First-principles data

Formula; Symmetry; Theory; Remark; ΔH_f [eV atom⁻¹]
GaInAsBi; P3m1; PET-OMat-S (machine-learned potential); -; -0.1
tetragonal LiCu2BiS4 (lithium copper bismuth sulfide); I-42m; SevenNet-0 (machine-learned potential); -; -0.4
monoclinic YLuHf4C3N3; P2/m; hybrid DFT (HSE06); doubtful: it includes the strain energy of another functional's geometry; -1.5
tetragonal LaLuNb2O8 (lanthanum lutetium niobium oxide); I-4; MACE-MPA-0 (machine-learned potential); -; -3.3
hexagonal Mo3IrC2 (molybdenum iridium carbide); P-6m2; DFT (r2SCAN); -; -0.2
Mn2Al; I4/mmm; OFR2; -; -0.2
monoclinic intermetallic ScNb5Ru6; P2/m; DFT (r2SCAN); -; -0.4
tetragonal Ga2Te (gallium telluride); P4/nmm; r2SCAN+rVV10; -; 0.0
orthorhombic intermetallic BaAgAuGa2; Imm2; PET-OMat-S (machine-learned potential); -; -0.4
trigonal Ti5VCN5; P3m1; hybrid DFT (HSE06); -; -1.6
fergusonite LuNbO4; -; DFT (r2SCAN); -; -3.4
KTiF2Cl2; P4/mmm; DFT (PBEsol); -; -2.5